DFT results

With HSE06+D3, we obtain for InSBr (space group R3m, No. 160) a volume of the unit cell (hexagonal axes, 9 atoms) of 227.0 Å³ and a volume per atom of 25.22 Å³.
Calculations on Sc5Ga3 (space group P6_3/mcm, No. 193) with DFT-LDA yield a volume of the conventional unit cell (16 atoms) of 313.4 Å³ and a volume per atom of 19.59 Å³.